Calculated properties

With r2SCAN+rVV10, we obtain for RbK3Br4 in Cmmm a principal component of the electric field gradient at the rubidium site of 0.47 ×10²¹ V/m², a quadrupole asymmetry parameter for rubidium of 0.91, a Rb quadrupolar coupling magnitude of 1.51 MHz and a highest-frequency Rb NQR line of 0.853 MHz. With r²SCAN, we obtain for Fe2MnAl in I4mm a principal component of the electric field gradient at the iron site of -1.50 ×10²¹ V/m², a quadrupole asymmetry parameter for iron of 0.72, a principal component of the electric field gradient at the manganese site of -3.09 ×10²¹ V/m², a quadrupole asymmetry parameter for manganese of 0.00, a Mn quadrupolar coupling magnitude of 24.7 MHz and a highest-frequency Mn NQR line of 7.40 MHz.